Calculated properties

| Crystal | Space group | Method | Result |
|---|---|---|---|
| CdGa$_{2}$SnAs$_{4}$ | I$\bar{4}$2m | PBE0-1/3 | unit cell volume 403.4 Å³; number of atoms in the cell 16; volume per atom 25.21 Å³ |
| Ga$_{3}$AlSe$_{6}$ | P2/m | r²SCAN+rVV10 | unit cell volume 502.8 Å³; number of formula units Z 2 |